First-principles data

[r²SCAN+rVV10] BiCdSb (P1, triclinic): resistivity times mean free path along worst axis = 27.9 ×10⁻¹⁶ Ω m²
[r2SCAN] Ni3Nb2Si (R-3m, rhombohedral): log moment slope with log volume = 1.20, hydrostatic bulk modulus = 223 GPa
[r2SCAN] CuAs (P63/mmc): density = 7.28 g/cm³, cohesive energy = 3.33 eV/atom, states at Fermi level = 0.416 per eV per atom
[r2SCAN] RbAg3Ca4F12 (Im-3): energy above hull = 56 meV/atom, cohesive energy = 4.55 eV/atom, density = 4.19 g/cm³
[r2SCAN] BaLaZn4 (P6/mmm), Ca substituting for Ba, 11.1% Ca: density of states within about 0.4 eV of the Fermi level = 0.694 states/eV per atom
[r²SCAN+U] V4Cs2O9 (P42/m, tetragonal): elastic constant (C16) = 6.6 GPa
[G0W0 from r²SCAN, before the exciton] NbLiO2 (P63/mmc, hexagonal): calculated band gap by G0W0, before the exciton = 2.50 eV
[r2SCAN] Zn4Ag5Ca2 (Immm, orthorhombic): calculated band gap = 0.00 eV